At the r²SCAN level, TiNi4Ir (F-43m) shows a bare intraband plasma frequency ħω_p of 2.88 eV, a lowest bulk plasmon energy of 9.31 eV, a solar-weighted absorptance of an optically thick sample of 34 %, a visible light transmittance of a 10 nm film of 13 % and an average imaginary part of the interband relative permittivity (800–2500 nm) of 72.

According to r²SCAN, Hf3Ru3SiP2 (P-62m) has a bare intraband plasma frequency ħω_p of 3.55 eV, a lowest principal unscreened plasma frequency of 2.58 eV, a lowest bulk plasmon energy of 21.38 eV, a solar-weighted absorptance of an optically thick sample of 48 %, a visible light transmittance of a 10 nm film of 18 % and a spectral width of the hyperbolic regime of 0.00 eV.

At the r²SCAN level, TaV2Co5 (I4/mmm) shows a bare intraband plasma frequency ħω_p of 2.96 eV, a lowest principal unscreened plasma frequency of 2.79 eV, a lowest bulk plasmon energy of 16.13 eV, a solar-weighted absorptance of an optically thick sample of 44 %, a visible light transmittance of a 10 nm film of 16 % and a spectral width of the hyperbolic regime of 0.00 eV.

At the r²SCAN level, Y2AuGe (Amm2) shows a bare intraband plasma frequency ħω_p of 2.81 eV, a lowest principal unscreened plasma frequency of 1.93 eV, a lowest bulk plasmon energy of 13.64 eV, a solar-weighted absorptance of an optically thick sample of 50 %, a visible light transmittance of a 10 nm film of 28 % and a spectral width of the hyperbolic regime of 0.09 eV.

At the r²SCAN level, MgPd3 (Pmmn) shows a bare intraband plasma frequency ħω_p of 3.64 eV, a lowest principal unscreened plasma frequency of 2.80 eV, a lowest bulk plasmon energy of 7.08 eV, a Q_LSP (−ε′/ε″) at 633 nm of 0.21, a solar-weighted absorptance of an optically thick sample of 39 % and a visible light transmittance of a 10 nm film of 25 %.

According to r2SCAN+rVV10, Y3ZrBi5 (P63/mcm) has a bare intraband plasma frequency ħω_p of 3.16 eV, a lowest principal unscreened plasma frequency of 1.92 eV, a lowest bulk plasmon energy of 15.07 eV, a solar-weighted absorptance of an optically thick sample of 44 %, a visible light transmittance of a 10 nm film of 18 % and a spectral width of the hyperbolic regime of 0.05 eV.

At the r²SCAN level, Li2AgIn (F-43m) shows a bare intraband plasma frequency ħω_p of 7.53 eV, a lowest bulk plasmon energy of 2.93 eV, a transparency bandwidth above the plasmon resonance of 0.00 eV, a Q_LSP (−ε′/ε″) at 633 nm of 5.8, a solar-weighted absorptance of an optically thick sample of 16 % and a visible light transmittance of a 10 nm film of 67 %.

According to r²SCAN, Y2Cu2Ga (C2/c) has a bare intraband plasma frequency ħω_p of 2.77 eV, a lowest principal unscreened plasma frequency of 2.46 eV, a lowest bulk plasmon energy of 13.13 eV, a Q_LSP (−ε′/ε″) at 633 nm of 0.59, a solar-weighted absorptance of an optically thick sample of 38 % and a visible light transmittance of a 10 nm film of 34 %.

At the r²SCAN level, Au2Zn2Al (Pmmn) shows a bare intraband plasma frequency ħω_p of 7.78 eV, a lowest principal unscreened plasma frequency of 6.33 eV, a lowest bulk plasmon energy of 11.68 eV, a Q_LSP (−ε′/ε″) at 633 nm of 1.9, a solar-weighted absorptance of an optically thick sample of 20 % and a visible light transmittance of a 10 nm film of 37 %.

At the r²SCAN level, Hf3Ti (Imm2) shows a bare intraband plasma frequency ħω_p of 3.94 eV, a lowest bulk plasmon energy of 17.42 eV, a solar-weighted absorptance of an optically thick sample of 42 %, a visible light transmittance of a 10 nm film of 17 %, a spectral width of the hyperbolic regime of 0.00 eV and an average imaginary part of the interband relative permittivity (800–2500 nm) of 34.

At the r²SCAN level, Pt7ZnSi2 (I4/mmm) shows a bare intraband plasma frequency ħω_p of 3.99 eV, a lowest principal unscreened plasma frequency of 3.88 eV, a lowest bulk plasmon energy of 19.81 eV, a Q_LSP (−ε′/ε″) at 633 nm of 0.20, a solar-weighted absorptance of an optically thick sample of 36 % and a visible light transmittance of a 10 nm film of 19 %.

According to r2SCAN+rVV10, Y5Sb4As (I4/mmm) has a bare intraband plasma frequency ħω_p of 1.94 eV, a lowest bulk plasmon energy of 15.26 eV, a solar-weighted absorptance of an optically thick sample of 61 %, a visible light transmittance of a 10 nm film of 36 %, a spectral width of the hyperbolic regime of 0.00 eV and an average imaginary part of the interband relative permittivity (800–2500 nm) of 8.1.

At the r²SCAN level, PdCu3Zn4 (P4/mmm) shows a bare intraband plasma frequency ħω_p of 8.74 eV, a lowest principal unscreened plasma frequency of 8.57 eV, a lowest bulk plasmon energy of 13.20 eV, a Q_LSP (−ε′/ε″) at 633 nm of 6.6, a solar-weighted absorptance of an optically thick sample of 16 % and a visible light transmittance of a 10 nm film of 61 %.

At the r²SCAN level, BaMg4Al (Pmma) shows a bare intraband plasma frequency ħω_p of 2.94 eV, a lowest principal unscreened plasma frequency of 2.21 eV, a lowest bulk plasmon energy of 10.00 eV, a Q_LSP (−ε′/ε″) at 633 nm of 0.41, a solar-weighted absorptance of an optically thick sample of 33 % and a visible light transmittance of a 10 nm film of 17 %.

According to r²SCAN, Sr3Cu9Ga2 (Immm) has a bare intraband plasma frequency ħω_p of 4.33 eV, a lowest principal unscreened plasma frequency of 2.44 eV, a lowest bulk plasmon energy of 10.96 eV, a Q_LSP (−ε′/ε″) at 633 nm of 0.82, a solar-weighted absorptance of an optically thick sample of 34 % and a visible light transmittance of a 10 nm film of 40 %.

According to r²SCAN, Sc4Zn2GaAl (R-3m) has a bare intraband plasma frequency ħω_p of 2.88 eV, a lowest principal unscreened plasma frequency of 2.75 eV, a lowest bulk plasmon energy of 13.90 eV, a Q_LSP (−ε′/ε″) at 633 nm of 0.01, a solar-weighted absorptance of an optically thick sample of 47 % and a visible light transmittance of a 10 nm film of 22 %.